Computed values

We ran r²SCAN+U on NaAg2UCl8 in P-1 and found that its M_tot per f.u. is 1.00 μB. We ran DFT-r2SCAN on NaCuF4 in Cmc21 and found that its M_tot per f.u. is 0.00 μB. When Li2MgGeS4 in Pmn21 is calculated with DFT-PBE, the M_tot per f.u. is 0.00 μB. When Ba2GaSe3 in P21/c is calculated with DFT-r2SCAN, the M_tot per f.u. is 0.00 μB. When ZrFeSi3 in Cmmm is calculated with DFT-PBE, the M_tot per f.u. is 0.00 μB. When Ba2V3(PF6)F18 in R32 is calculated with DFT-HSE06, the M_tot per f.u. is 0.00 μB. When alpha-TiCl3 is calculated with DFT (LDA), the M_tot per f.u. is 1.0 μB. We ran r²SCAN+U+rVV10 on Gd3CuO6 in P-1 and found that its M_tot per f.u. is 0.00 μB. When SrTl3 in Pm-3m is calculated with DFT-r2SCAN, the M_tot per f.u. is 0.00 μB. When GaTiO3 in Pbca is calculated with r²SCAN+U, the M_tot per f.u. is 0.00 μB. We ran DFT-r2SCAN on TiPd3Zn2 in P4/mmm and found that its M_tot per f.u. is 0.79 μB. When BaPd5 in P6/mmm is calculated with DFT-r2SCAN, the M_tot per f.u. is 0.00 μB. We ran r²SCAN+rVV10 on Li2CeYTe4 in P2/m and found that its M_tot per f.u. is 0.00 μB. When wolframite-type NiMoO4 is calculated with AM05 (remark: other calculations of this phase find no net moment), the M_tot per f.u. is 1.98 μB. We ran DFT-r2SCAN on Eu2CoAl4Si2 in I4/mmm and found that its M_tot per f.u. is 0.00 μB. When Zr2O3Te in Pca21 is calculated with r²SCAN+rVV10, the M_tot per f.u. is 0.00 μB.